Computed values

MACE-MPA-0 (machine-learned potential) gives Hf2Co3Si (P63/mmc) a unit cell volume (12 atoms) of 164.3 Å³ and a volume per atom of 13.69 Å³.
r²SCAN+rVV10 gives Cs2Ga18Se19 (P-6) a conventional cell volume of 2436 Å³ and a number of atoms in the cell of 78.
PBEsol gives tetragonal La₃Mn₂N₃P₂ (I4/mmm, No. 139) a unit-cell volume of 304.8 Å³ and a number of atoms in the cell of 20.
r²SCAN+rVV10 gives tetragonal SbOF (antimony(III) oxyfluoride) (P4/nmm, No. 129) a volume of the conventional unit cell of 81.36 Å³ and a number of atoms in the cell of 6.